DFT results

| compound | space group | method | result |
|---|---|---|---|
| K2MgZnAs2 | P-4m2, #115 | HSE06+D3 | calculated bandgap 1.5 eV |
| YSi on InAlAs2(001) | - | r2SCAN | interfacial energy σ -0.11 J/m2 |
| La2W3O12 | C2/c | HSE06 | calculated bandgap 5.4 eV |
| Nb2Ge | I4/mcm, #140 | r2SCAN | bare conduction-electron plasma energy E_p 3.44 eV; minimum unscreened plasma energy over polarizations 3.11 eV; first (lowest) plasmon energy 19.66 eV; −ε_1/ε_2 at 633 nm 0.01; percentage of solar radiation absorbed by an opaque slab 42 %; visible light transmittance of a 10 nm film 20 % |